| formula | space group | theory | result |
|---|---|---|---|
| Ti2Pd5Cu | I4/mmm | r2SCAN | closest Pd–Cu contact distance 2.72 Å; nearest-neighbour spacing d(Pd–Pd) 2.72 Å; closest Ti–Pd contact distance 2.72 Å |
| Ba2CrSe4 | Pnma | r2SCAN+rVV10 | closest Cr–Se contact distance 2.27 Å; closest Ba–Se contact distance 3.22 Å |
| vanadium oxytrifluoride | Cm | r2SCAN+rVV10 | closest V–O contact distance 1.56 Å; closest V–F contact distance 1.73 Å |
| RhPtAgSn | F-43m | r2SCAN | closest Pt–Ag contact distance 2.77 Å; closest Rh–Ag contact distance 2.77 Å; closest Rh–Sn contact distance 2.77 Å |
| CsRb2IrBr6 | Pmmn | r2SCAN+rVV10 | closest Ir–Br contact distance 2.49 Å; closest Rb–Br contact distance 3.37 Å; closest Cs–Br contact distance 3.43 Å |
| Rb2TmYSe4 | P2/m | r2SCAN+rVV10 | closest Tm–Se contact distance 2.84 Å; closest Y–Se contact distance 2.88 Å; closest Rb–Se contact distance 3.38 Å |
| lead aluminate | Ama2 | r2SCAN | closest Al–O contact distance 1.75 Å; closest Pb–O contact distance 2.29 Å |
| Ba2Au7Ga | P-4m2 | r2SCAN | nearest-neighbour spacing d(Au–Au) 2.68 Å; closest Au–Ga contact distance 2.69 Å; closest Ba–Au contact distance 3.51 Å |
| Sr2Pd4Sn3Ge | P-4m2 | r2SCAN | closest Pd–Ge contact distance 2.64 Å; closest Pd–Sn contact distance 2.64 Å; closest Sr–Sn contact distance 3.49 Å |
| LaAu10Zn2 | Fmmm | r2SCAN | closest Au–Zn contact distance 2.68 Å; nearest-neighbour spacing d(Au–Au) 2.74 Å; closest La–Au contact distance 3.20 Å |
| SrPdAuSn2 | I-4m2 | r2SCAN | closest Au–Sn contact distance 2.70 Å; closest Pd–Sn contact distance 2.70 Å; closest Sr–Pd contact distance 3.63 Å |
| Sc3MnRh4 | R-3m | r2SCAN | closest Sc–Rh contact distance 2.66 Å; closest Mn–Rh contact distance 2.73 Å |
| K3ReCl7 | Cm | r2SCAN+rVV10 | closest Re–Cl contact distance 2.35 Å; closest K–Cl contact distance 3.04 Å |
| Y2MgAl3 | P6_3/mmc | r2SCAN | nearest-neighbour spacing d(Al–Al) 2.73 Å; closest Mg–Al contact distance 2.85 Å; nearest-neighbour spacing d(Y–Y) 3.28 Å |
| HgCdGeO4 | Cmcm | r2SCAN | closest Ge–O contact distance 1.76 Å; closest Hg–O contact distance 2.09 Å; closest Cd–O contact distance 2.30 Å |
| TaCoAu | Cmcm | r2SCAN | nearest-neighbour spacing d(Co–Co) 2.33 Å; closest Co–Au contact distance 2.54 Å; closest Ta–Co contact distance 2.60 Å |